DFT results

Crystal  Space group  Theory  Result
ScTiRhIr  F$\bar{4}$3m  r²SCAN  interband part of Im ε(ω) at a photon energy of 0.5 eV 83; interband part of Im ε(ω) at a photon energy of 0.75 eV 41; interband part of Im ε(ω) at a photon energy of 1 eV 26; interband part of Im ε(ω) at a photon energy of 1.25 eV 22; interband part of Im ε(ω) at a photon energy of 1.5 eV 20; interband part of Im ε(ω) at a photon energy of 2 eV 14
PdRh$_2$Te$_2$  Ibam  r²SCAN  interband part of Im ε(ω) at a photon energy of 3 eV 12; interband part of Im ε(ω) at a photon energy of 5 eV 6.4
La$_2$Pd$_4$GaAl  P$\bar{3}$m1  r²SCAN  interband part of Im ε(ω) at a photon energy of 0.5 eV 83; interband part of Im ε(ω) at a photon energy of 0.75 eV 40; interband part of Im ε(ω) at a photon energy of 1 eV 23; interband part of Im ε(ω) at a photon energy of 1.25 eV 12; interband part of Im ε(ω) at a photon energy of 1.5 eV 9.4; interband part of Im ε(ω) at a photon energy of 2 eV 8.9
CeY3Ru3  R3m  r²SCAN  interband part of Im ε(ω) at a photon energy of 0.5 eV 57; interband part of Im ε(ω) at a photon energy of 0.75 eV 32; interband part of Im ε(ω) at a photon energy of 1 eV 34; interband part of Im ε(ω) at a photon energy of 1.25 eV 31; interband part of Im ε(ω) at a photon energy of 1.5 eV 26; interband part of Im ε(ω) at a photon energy of 2 eV 24
LaZn$_3$Ga$_4$  P4/mmm  r²SCAN  interband part of Im ε(ω) at a photon energy of 0.5 eV 124; interband part of Im ε(ω) at a photon energy of 0.75 eV 61; interband part of Im ε(ω) at a photon energy of 1 eV 39; interband part of Im ε(ω) at a photon energy of 1.25 eV 31; interband part of Im ε(ω) at a photon energy of 1.5 eV 27; interband part of Im ε(ω) at a photon energy of 2 eV 26
Pt$_4$B  R$\bar{3}$m  r²SCAN  interband part of Im ε(ω) at a photon energy of 3 eV 13; interband part of Im ε(ω) at a photon energy of 5 eV 7.1
CaMg5Ag6  Immm  r²SCAN  interband part of Im ε(ω) at a photon energy of 3 eV 2.9; interband part of Im ε(ω) at a photon energy of 5 eV 2.7
Ru3S8  R-3  r²SCAN  interband part of Im ε(ω) at a photon energy of 3 eV 15; interband part of Im ε(ω) at a photon energy of 5 eV 9.9
ScTa$_4$B$_6$  Cmmm  r²SCAN  interband part of Im ε(ω) at a photon energy of 3 eV 14; interband part of Im ε(ω) at a photon energy of 5 eV 11
Pd$_4$Zn$_5$Al  C2/m  r²SCAN  interband part of Im ε(ω) at a photon energy of 0.5 eV 84; interband part of Im ε(ω) at a photon energy of 0.75 eV 47; interband part of Im ε(ω) at a photon energy of 1 eV 25; interband part of Im ε(ω) at a photon energy of 1.25 eV 11; interband part of Im ε(ω) at a photon energy of 1.5 eV 5.8; interband part of Im ε(ω) at a photon energy of 2 eV 3.1
Ba$_2$Pd$_4$GaGe$_3$  P$\bar{4}$m2  r²SCAN  interband part of Im ε(ω) at a photon energy of 0.5 eV 83; interband part of Im ε(ω) at a photon energy of 0.75 eV 53; interband part of Im ε(ω) at a photon energy of 1 eV 34; interband part of Im ε(ω) at a photon energy of 1.25 eV 25; interband part of Im ε(ω) at a photon energy of 1.5 eV 22; interband part of Im ε(ω) at a photon energy of 2 eV 11
TiVAl$_2$  P4/mmm  r²SCAN  interband part of Im ε(ω) at a photon energy of 0.5 eV 23; interband part of Im ε(ω) at a photon energy of 0.75 eV 25; interband part of Im ε(ω) at a photon energy of 1 eV 35; interband part of Im ε(ω) at a photon energy of 1.25 eV 38; interband part of Im ε(ω) at a photon energy of 1.5 eV 27; interband part of Im ε(ω) at a photon energy of 2 eV 20
BaZr$_2$S$_4$  Cmcm  r²SCAN  interband part of Im ε(ω) at a photon energy of 0.5 eV 24; interband part of Im ε(ω) at a photon energy of 0.75 eV 12; interband part of Im ε(ω) at a photon energy of 1 eV 5.2; interband part of Im ε(ω) at a photon energy of 1.25 eV 3.6; interband part of Im ε(ω) at a photon energy of 1.5 eV 4.5; interband part of Im ε(ω) at a photon energy of 2 eV 7.6
Sr2Pd4AlGe3  P-4m2  r²SCAN  interband part of Im ε(ω) at a photon energy of 3 eV 4.5; interband part of Im ε(ω) at a photon energy of 5 eV 5.6
ZrPdCu  I4mm  r²SCAN  interband part of Im ε(ω) at a photon energy of 3 eV 15; interband part of Im ε(ω) at a photon energy of 5 eV 15
SrAg$_2$GaGe  I4mm  r²SCAN  interband part of Im ε(ω) at a photon energy of 0.5 eV 16; interband part of Im ε(ω) at a photon energy of 0.75 eV 23; interband part of Im ε(ω) at a photon energy of 1 eV 17; interband part of Im ε(ω) at a photon energy of 1.25 eV 14; interband part of Im ε(ω) at a photon energy of 1.5 eV 15; interband part of Im ε(ω) at a photon energy of 2 eV 10
La$_3$Pd$_2$CuAl$_3$  P$\bar{6}$2m  r²SCAN  interband part of Im ε(ω) at a photon energy of 3 eV 11; interband part of Im ε(ω) at a photon energy of 5 eV 8.7
TaMoPt$_2$  P4/mmm  r²SCAN  interband part of Im ε(ω) at a photon energy of 3 eV 18; interband part of Im ε(ω) at a photon energy of 5 eV 13
Zr$_5$Co$_2$Pt  I4/mcm  r²SCAN  interband part of Im ε(ω) at a photon energy of 3 eV 16; interband part of Im ε(ω) at a photon energy of 5 eV 10
MgCu2Zn3  Cmcm  r²SCAN  interband part of Im ε(ω) at a photon energy of 3 eV 7.5; interband part of Im ε(ω) at a photon energy of 5 eV 3.8
BaPdAuBi$_2$  P2$_1$/m  r2SCAN+rVV10  interband part of Im ε(ω) at a photon energy of 0.5 eV 74; interband part of Im ε(ω) at a photon energy of 0.75 eV 38; interband part of Im ε(ω) at a photon energy of 1 eV 21; interband part of Im ε(ω) at a photon energy of 1.25 eV 15; interband part of Im ε(ω) at a photon energy of 1.5 eV 12; interband part of Im ε(ω) at a photon energy of 2 eV 13
LaY$_3$B$_{24}$  Cmmm  r²SCAN  interband part of Im ε(ω) at a photon energy of 0.5 eV 27; interband part of Im ε(ω) at a photon energy of 0.75 eV 6.4; interband part of Im ε(ω) at a photon energy of 1 eV 2.8; interband part of Im ε(ω) at a photon energy of 1.25 eV 1.5; interband part of Im ε(ω) at a photon energy of 1.5 eV 1.0; interband part of Im ε(ω) at a photon energy of 2 eV 0.98
Ni$_5$SnP  P4/mmm  r²SCAN  interband part of Im ε(ω) at a photon energy of 0.5 eV 54; interband part of Im ε(ω) at a photon energy of 0.75 eV 61; interband part of Im ε(ω) at a photon energy of 1 eV 33; interband part of Im ε(ω) at a photon energy of 1.25 eV 36; interband part of Im ε(ω) at a photon energy of 1.5 eV 33; interband part of Im ε(ω) at a photon energy of 2 eV 17
Ti$_5$ON$_4$  Immm  r²SCAN  interband part of Im ε(ω) at a photon energy of 3 eV 2.4; interband part of Im ε(ω) at a photon energy of 5 eV 4.4
ZrRhPtCu  Pmmm  r²SCAN  interband part of Im ε(ω) at a photon energy of 0.5 eV 11; interband part of Im ε(ω) at a photon energy of 0.75 eV 11; interband part of Im ε(ω) at a photon energy of 1 eV 14; interband part of Im ε(ω) at a photon energy of 1.25 eV 19; interband part of Im ε(ω) at a photon energy of 1.5 eV 25; interband part of Im ε(ω) at a photon energy of 2 eV 42
Sr$_2$MgRh$_2$  Immm  r²SCAN  interband part of Im ε(ω) at a photon energy of 3 eV 11; interband part of Im ε(ω) at a photon energy of 5 eV 3.5
SrW$_2$Si$_2$C  P4/mmm  r²SCAN  interband part of Im ε(ω) at a photon energy of 0.5 eV 21; interband part of Im ε(ω) at a photon energy of 0.75 eV 18; interband part of Im ε(ω) at a photon energy of 1 eV 19; interband part of Im ε(ω) at a photon energy of 1.25 eV 20; interband part of Im ε(ω) at a photon energy of 1.5 eV 21; interband part of Im ε(ω) at a photon energy of 2 eV 21
SrCu3Sn2  C2/m  r²SCAN  interband part of Im ε(ω) at a photon energy of 0.5 eV 54; interband part of Im ε(ω) at a photon energy of 0.75 eV 32; interband part of Im ε(ω) at a photon energy of 1 eV 24; interband part of Im ε(ω) at a photon energy of 1.25 eV 18; interband part of Im ε(ω) at a photon energy of 1.5 eV 16; interband part of Im ε(ω) at a photon energy of 2 eV 13
Cu$_6$AuSi$_2$  C2/m  r²SCAN  interband part of Im ε(ω) at a photon energy of 3 eV 15; interband part of Im ε(ω) at a photon energy of 5 eV 6.5
LaPt$_2$SnSb  P4/nmm  r²SCAN  interband part of Im ε(ω) at a photon energy of 3 eV 11; interband part of Im ε(ω) at a photon energy of 5 eV 7.5